| compound | space group | method | remark | energetic preference for ferromagnetism over the lowest-lying alternative ordering [meV per magnetic atom] |
|---|---|---|---|---|
| Sr2CrRuO6 | Cmc2_1 | r2SCAN+U | - | -270 |
| Mn5O8 | C2/m | r2SCAN meta-GGA | - | -42.4 |
| NiMn2MoO6 | R3 | r2SCAN+U | the magnetic order is undecided | -23 |
| Tl2Ba2CuO6 | I4/mmm | r2SCAN meta-GGA | - | -37 |
| Rb2MnTiCl6 | C2/m | r2SCAN+U+rVV10 | the magnetic order is undecided | -92 |
| RbCo2F6 | F-43m | r2SCAN+U | - | -106 |
| RbV2HSe2 | P4/mmm | r2SCAN meta-GGA | - | -368 |
| KFe2OF5 | P4/mmm | r2SCAN+U | - | -232 |
| Cu2NiMnO6 | R3 | r2SCAN+U | - | -25 |
| KBaRuO4 | C2/m | r2SCAN meta-GGA | - | -111 |
| NiFeF6 | P-1 | r2SCAN+U | - | -34 |